First-principles data

At the r²SCAN+rVV10 level, C₁₀H₅FN₂ (space group P1̄) shows a modulus of rigidity of 5.3 GPa, an elastic modulus (E) of 14.0 GPa, a Poisson ratio of 0.32, a calculated density of 1.46 g cm⁻³, a bulk modulus B of 11.7 GPa and an A^U of 4.8.

At the r2SCAN level, epsilon-Mn₄N shows a modulus of rigidity of 91.6 GPa and an elastic modulus (E) of 225 GPa.

At the r2SCAN level, HfFeAl (space group Cmcm) shows a modulus of rigidity of 91 GPa and an elastic modulus (E) of 221 GPa.

According to r²SCAN+rVV10, CuSbS (space group Pnma) has a modulus of rigidity of 27 GPa and an elastic modulus (E) of 70 GPa.